DFT results

Formula  Space group  Method  Result
tetragonal Mg2Co3Ni3C2  P-4m2, tetragonal  DFT-LDA  cell volume V 102.7 Å³; number of formula units Z 1
Ba2IrZnO6  Fm-3m  WC  unit cell volume (Z = 4) 523.3 Å³
CuAmOS  P4/nmm  r2SCAN meta-GGA  cell volume V 126.8 Å³; number of atoms in the cell 8
trigonal HoAl3Cl12  P3112, trigonal  r²SCAN+rVV10  unit cell volume 1411 Å³; number of formula units Z 3